Q: What does PET-OMat-S (machine-learned potential) give for Nb₄GeSe₈ (F4̄3m)?
A: The volume of the conventional unit cell is 1193 Å³ and the number of formula units Z is 4.

Task: estimate the GGA-PBEsol result for the Ta-Co-Al compound Ta₂CoAl₃ (P6₃/mmc).
Answer: unit cell volume 172.6 Å³, number of formula units Z 2 and volume per atom 14.39 Å³

Q: What does GGA-PBEsol give for Hg₅S₃Te₂ (R3m)?
A: The cell volume (hexagonal axes) is 864.1 Å³, the number of formula units Z is 3 and the volume per atom is 28.80 Å³.

Task: estimate the PET-OMat-S+D3(BJ) (machine-learned potential) result for Al2NP (R3m).
Answer: cell volume V (hexagonal axes, Z = 3) 177.4 Å³

Q: What does r2SCAN+D3(BJ) give for the tantalum tin sulfide TaSnS₄ (P2₁/m)?
A: The unit cell volume is 255.9 Å³ and the number of atoms in the cell is 12.

Q: What does vdW-DF2 give for the cesium platinum hydride Cs₂PtH₂ (I4/mmm)?
A: The volume of the unit cell is 286.6 Å³ and the number of atoms in the cell is 10.

Q: What does HSE give for CoPS (Pmn21)?
A: The cell volume (6 atoms) is 79.98 Å³.

Q: What does PET-OMat-S (machine-learned potential) give for the Ti-Pd compound TiPd (P4/nmm)?
A: The volume of the conventional unit cell (4 atoms) is 64.02 Å³.

Task: estimate the MACE-MPA-0 (machine-learned potential) result for the Ca-Y-Ir-Ga compound CaYIr₂Ga (Imm2).
Answer: unit cell volume 205.2 Å³, number of atoms in the cell 10 and volume per atom 20.52 Å³

Task: estimate the MACE-MPA-0 (machine-learned potential) result for SrPbZr2O6 (Pmm2).
Answer: volume of the unit cell (10 atoms) 150.6 Å³

Task: estimate the PET-OMat-S (machine-learned potential) result for the Fe-Ag compound FeAg₃ (Pm3̄m) (remark: not the ground state).
Answer: volume of the unit cell 66.91 Å³, number of formula units Z 1 and volume per atom 16.73 Å³

Q: What does r2SCAN+D4 give for SrCaNCl (P6₃mc)?
A: The volume of the conventional unit cell (Z = 2) is 166.1 Å³.

Q: What does r²SCAN give for TaAsO₅ (C2/c)?
A: The unit cell volume is 381.2 Å³, the number of formula units Z is 4 and the volume per atom is 13.61 Å³.

Q: What does HSE give for the chromium vanadium molybdenum oxide CrV₄MoO₉ (P3̄)?
A: The unit cell volume (30 atoms) is 306.3 Å³.

Q: What does GGA-PBEsol give for the cesium lithium niobium sulfide CsLiNb₂S₆ (R32)?
A: The unit cell volume (hexagonal axes) is 637.2 Å³ and the number of formula units Z is 3.

Task: estimate the r²SCAN result for the Ti-Cd-Cu-Ag compound Ti₈Cd₂CuAg (Pmm2).
Answer: volume of the conventional unit cell (Z = 1) 206.0 Å³